{"compound": "Pd4CaBa2Sb3", "space_group": "#115", "method": "r2SCAN+rVV10", "imaginary part of the dielectric constant due to interband transitions at 3 eV": 11, "imaginary part of the dielectric constant due to interband transitions at 5 eV": 6.4}
{"compound": "Ca4Y3S8", "space_group": "C2/m", "method": "r²SCAN", "imaginary part of the dielectric constant due to interband transitions at 0.5 eV": 0.04, "imaginary part of the dielectric constant due to interband transitions at 0.75 eV": 0.02, "imaginary part of the dielectric constant due to interband transitions at 1 eV": 0.01, "imaginary part of the dielectric constant due to interband transitions at 1.25 eV": 0.12, "imaginary part of the dielectric constant due to interband transitions at 1.5 eV": 0.19, "imaginary part of the dielectric constant due to interband transitions at 2 eV": 0.15}
{"compound": "Hf3Si", "space_group": "#223", "method": "r²SCAN", "imaginary part of the dielectric constant due to interband transitions at 0.5 eV": 78, "imaginary part of the dielectric constant due to interband transitions at 0.75 eV": 73, "imaginary part of the dielectric constant due to interband transitions at 1 eV": 30, "imaginary part of the dielectric constant due to interband transitions at 1.25 eV": 30, "imaginary part of the dielectric constant due to interband transitions at 1.5 eV": 28, "imaginary part of the dielectric constant due to interband transitions at 2 eV": 21}
{"compound": "Ru2LaAs2", "space_group": "#129", "method": "r²SCAN", "imaginary part of the dielectric constant due to interband transitions at 3 eV": 11, "imaginary part of the dielectric constant due to interband transitions at 5 eV": 10}
{"compound": "Pt8PdB5", "space_group": "#12", "method": "r²SCAN", "imaginary part of the dielectric constant due to interband transitions at 0.5 eV": 69, "imaginary part of the dielectric constant due to interband transitions at 0.75 eV": 55, "imaginary part of the dielectric constant due to interband transitions at 1 eV": 38, "imaginary part of the dielectric constant due to interband transitions at 1.25 eV": 28, "imaginary part of the dielectric constant due to interband transitions at 1.5 eV": 24, "imaginary part of the dielectric constant due to interband transitions at 2 eV": 17}
{"compound": "Bi2PtPd4", "space_group": "#12", "method": "r²SCAN", "imaginary part of the dielectric constant due to interband transitions at 3 eV": 11, "imaginary part of the dielectric constant due to interband transitions at 5 eV": 7.2}
{"compound": "Pd2Nb", "space_group": "#139", "method": "r²SCAN", "imaginary part of the dielectric constant due to interband transitions at 0.5 eV": 11, "imaginary part of the dielectric constant due to interband transitions at 0.75 eV": 26, "imaginary part of the dielectric constant due to interband transitions at 1 eV": 18, "imaginary part of the dielectric constant due to interband transitions at 1.25 eV": 14, "imaginary part of the dielectric constant due to interband transitions at 1.5 eV": 18, "imaginary part of the dielectric constant due to interband transitions at 2 eV": 20}
{"compound": "RhRuFeTi", "space_group": "#216", "method": "r²SCAN", "imaginary part of the dielectric constant due to interband transitions at 3 eV": 27, "imaginary part of the dielectric constant due to interband transitions at 5 eV": 9.7}
{"compound": "ZnIr4Sr2Sb3", "space_group": "#115", "method": "r²SCAN", "imaginary part of the dielectric constant due to interband transitions at 0.5 eV": 44, "imaginary part of the dielectric constant due to interband transitions at 0.75 eV": 37, "imaginary part of the dielectric constant due to interband transitions at 1 eV": 33, "imaginary part of the dielectric constant due to interband transitions at 1.25 eV": 25, "imaginary part of the dielectric constant due to interband transitions at 1.5 eV": 19, "imaginary part of the dielectric constant due to interband transitions at 2 eV": 18}
{"compound": "Al3CoZr3Ge2", "space_group": "#189", "method": "r²SCAN", "imaginary part of the dielectric constant due to interband transitions at 0.5 eV": 43, "imaginary part of the dielectric constant due to interband transitions at 0.75 eV": 26, "imaginary part of the dielectric constant due to interband transitions at 1 eV": 19, "imaginary part of the dielectric constant due to interband transitions at 1.25 eV": 22, "imaginary part of the dielectric constant due to interband transitions at 1.5 eV": 26, "imaginary part of the dielectric constant due to interband transitions at 2 eV": 23}
{"compound": "Mo4InAlC2", "space_group": "P-6m2", "method": "r²SCAN", "imaginary part of the dielectric constant due to interband transitions at 3 eV": 18, "imaginary part of the dielectric constant due to interband transitions at 5 eV": 11}
{"compound": "Cu7Se2S2", "space_group": "#65", "method": "r²SCAN", "imaginary part of the dielectric constant due to interband transitions at 0.5 eV": 8.8, "imaginary part of the dielectric constant due to interband transitions at 0.75 eV": 4.2, "imaginary part of the dielectric constant due to interband transitions at 1 eV": 2.2, "imaginary part of the dielectric constant due to interband transitions at 1.25 eV": 1.7, "imaginary part of the dielectric constant due to interband transitions at 1.5 eV": 1.9, "imaginary part of the dielectric constant due to interband transitions at 2 eV": 3.1}
{"compound": "Rh5Hf2Sc", "space_group": "#55", "method": "r²SCAN", "imaginary part of the dielectric constant due to interband transitions at 3 eV": 17, "imaginary part of the dielectric constant due to interband transitions at 5 eV": 15}
{"compound": "L12 Ni3Pd", "space_group": "Pm-3m", "method": "r²SCAN", "imaginary part of the dielectric constant due to interband transitions at 0.5 eV": 42, "imaginary part of the dielectric constant due to interband transitions at 0.75 eV": 33, "imaginary part of the dielectric constant due to interband transitions at 1 eV": 31, "imaginary part of the dielectric constant due to interband transitions at 1.25 eV": 35, "imaginary part of the dielectric constant due to interband transitions at 1.5 eV": 31, "imaginary part of the dielectric constant due to interband transitions at 2 eV": 21}
{"compound": "Ir4WTa3", "space_group": "#47", "method": "r²SCAN", "imaginary part of the dielectric constant due to interband transitions at 0.5 eV": 62, "imaginary part of the dielectric constant due to interband transitions at 0.75 eV": 42, "imaginary part of the dielectric constant due to interband transitions at 1 eV": 30, "imaginary part of the dielectric constant due to interband transitions at 1.25 eV": 16, "imaginary part of the dielectric constant due to interband transitions at 1.5 eV": 13, "imaginary part of the dielectric constant due to interband transitions at 2 eV": 16}
{"compound": "Sn2Zn2Ca", "space_group": "#12", "method": "r²SCAN", "imaginary part of the dielectric constant due to interband transitions at 0.5 eV": 9.8, "imaginary part of the dielectric constant due to interband transitions at 0.75 eV": 23, "imaginary part of the dielectric constant due to interband transitions at 1 eV": 24, "imaginary part of the dielectric constant due to interband transitions at 1.25 eV": 34, "imaginary part of the dielectric constant due to interband transitions at 1.5 eV": 43, "imaginary part of the dielectric constant due to interband transitions at 2 eV": 33}